Computed values

compound	symmetry	method	result
Mg2Nb2O7	P-1	r²SCAN	hole effective mass at 36° from the a* axis 2.3 m_e; hole effective mass at 42° from the b axis 5.7 m_e; hole mass 26° off the ab-plane normal 9.9 m_e
bradleyite (Na3MgCO7P)	-	r²SCAN	mh* along a 7.0 m_e; m*h,b 11 m_e; c-axis hole effective mass 30 m_e
Ti2Al5NaO12	Pbam	r²SCAN	c-axis hole effective mass 4.5 m_e; m*h,b 12 m_e; mh* along a 22 m_e
CsPb(BF4)3	Cm	r²SCAN	hole mass along an axis tilted 10° from [101] 11 m_e; m*h,b 18 m_e; hole mass along an axis tilted 9° from [10−1] 18 m_e
BiSrRbBr6	P-31c	r2SCAN+rVV10	effective hole mass parallel to the ab plane 17 m_e; c-axis hole effective mass 21 m_e
NaAl(CO3)(OH)2	Imma	r²SCAN	c-axis hole effective mass 4.8 m_e; mh* along a 7.2 m_e; m*h,b 21 m_e
K3NaSe2O6	P-3m1	r²SCAN	effective hole mass parallel to the ab plane 14 m_e; c-axis hole effective mass 7.7 m_e
NbNaF6	R-3	r²SCAN	effective hole mass parallel to the ab plane 14 m_e; c-axis hole effective mass 14 m_e
C7H16F3NO3S	P-1	r2SCAN+rVV10	valence-band hole effective mass at an angle of 2° to c 13 m_e
CeSe2I2	C2/m	r2SCAN+rVV10	hole effective mass at 8° from the a* axis 3.1 m_e; valence-band hole effective mass at an angle of 8° to c 4.8 m_e; m*h,b 35 m_e
Al5Na17O16	Cm	r²SCAN	mh* (⊥ bc plane) 4.7 m_e; c-axis hole effective mass 19 m_e
VMnO4	Pc	r2SCAN+U	hole mass 16° off the ab-plane normal 3.8 m_e; m*h,b 4.8 m_e; hole eff. mass (16° from a) 5.8 m_e